Ge replacing B in chalcopyrite CuBSe2 (I-42d) (substitution level 1/8) was studied in HSE06, where its theoretical energy gap between occupied and unoccupied states equals 0.000 eV.

Within HSE06, Bi replacing Sn in SnGeSeTe (Cc) (substitution level 1/8) is found to have a theoretical energy gap between occupied and unoccupied states of 0.000 eV.

A neutral missing Ga atom in In2GaPSb2 (I-4m2) (30-atom simulation cell) was studied in optB88-vdW, where its theoretical energy gap between occupied and unoccupied states equals 0.000 eV.

Within HSE06, Sb replacing Te (site 2 of 3) in Cd5ZnSe3Te3 (P3m1) (substitution level 1/9) is found to have a theoretical energy gap between occupied and unoccupied states of 0.000 eV.

Within HSE06, Ge replacing In (next to 3 As and 1 Sb) in In2Al8As5Sb5 (P1) (substitution level 1/4) is found to have a theoretical energy gap between occupied and unoccupied states of 0.000 eV.

F substituting for O (site 4 of 7) in Na2ZrGe2O7 (P-1) (1 in 14) was studied in evGW0@r2SCAN, where its theoretical energy gap between occupied and unoccupied states equals 3.092 eV.

V substituting for Nb in Nb3Ga2C (P4132) (1 in 12) was studied in r2SCAN+D3(BJ), where its theoretical energy gap between occupied and unoccupied states equals 0.000 eV.

Within WC, W9Mo2Si16 (C2) (middle impurity pair) is found to have a theoretical energy gap between occupied and unoccupied states of 0.000 eV.

Within HSE06, Cd substituting for Al in Ga5AlP2Sb4 (P3m1) (1 in 4) is found to have a theoretical energy gap between occupied and unoccupied states of 0.000 eV.

Within HISS, Mo replacing vanadium in Bi4V2O11 (P-1) (substitution level 1/4) is found to have a theoretical energy gap between occupied and unoccupied states of 2.109 eV and a total spin magnetic moment of the cell of 1 μB.

Within LDA, a neutral missing Se atom (site 1 of 3) in Hg7Se3Te4 (Cm) (42-atom simulation cell) is found to have a theoretical energy gap between occupied and unoccupied states of 0.000 eV.

Neutral Si on the C site (4-fold site) in ordered Ge2.5Si2.5C (P3m1) (36-atom simulation cell) was studied in WC, where its theoretical energy gap between occupied and unoccupied states equals 0.000 eV.